{"compound": "Nb2CN", "space_group": "No. 156", "method": "HISS", "density of states N(E) averaged over approximately EF ± 0.2 eV [states/eV per atom]": 0.293}
{"compound": "SrGe3Si", "space_group": "No. 107", "method": "LAK", "density of states N(E) averaged over approximately EF ± 0.2 eV [states/eV per atom]": 0.372}